DFT results

r2SCAN meta-GGA gives Y2Hf3Zn2 (R3m, #160) a permittivity at 633 nm (ε1) of 1.2 and a permittivity at 633 nm (ε2) of 23.

r2SCAN+rVV10 gives Ba2SbAs (Cm, #8) a permittivity at 633 nm (ε1) of 11 and a permittivity at 633 nm (ε2) of 5.7.

r2SCAN meta-GGA gives TiPt5Al (P4/mmm) a permittivity at 633 nm (ε1) of 12 and a permittivity at 633 nm (ε2) of 50.

r2SCAN meta-GGA predicts that YMgGa2 (P4/mmm, #123) has a permittivity at 633 nm (ε1) of -11 and a permittivity at 633 nm (ε2) of 38.

r2SCAN meta-GGA gives SrLaMg2 (Fm-3m) a permittivity at 633 nm (ε1) of -5.6 and a permittivity at 633 nm (ε2) of 13.

r2SCAN meta-GGA predicts that CaIrZnGe (R3m, #160) has a permittivity at 633 nm (ε1) of -6.4 and a permittivity at 633 nm (ε2) of 10.

r2SCAN meta-GGA gives Ba2AgAu3Ga4 (P-4m2) a permittivity at 633 nm (ε1) of -12 and a permittivity at 633 nm (ε2) of 19.

r2SCAN meta-GGA gives Ca3Pd4Ga7 (C2/m, #12) a permittivity at 633 nm (ε1) of -12 and a permittivity at 633 nm (ε2) of 21.

r2SCAN meta-GGA predicts that V5W2Al (I4/mmm, #139) has a permittivity at 633 nm (ε1) of -2.3 and a permittivity at 633 nm (ε2) of 22.

r2SCAN meta-GGA predicts that Mg2Rh2Ga (P4/mbm, #127) has a permittivity at 633 nm (ε1) of 1.7 and a permittivity at 633 nm (ε2) of 14.

r2SCAN meta-GGA gives SrCaMg (P4/nmm, #129) a permittivity at 633 nm (ε1) of -10 and a permittivity at 633 nm (ε2) of 4.6.

r2SCAN meta-GGA gives Ni4GeSb (Cmcm, #63) a permittivity at 633 nm (ε1) of -8.5 and a permittivity at 633 nm (ε2) of 17.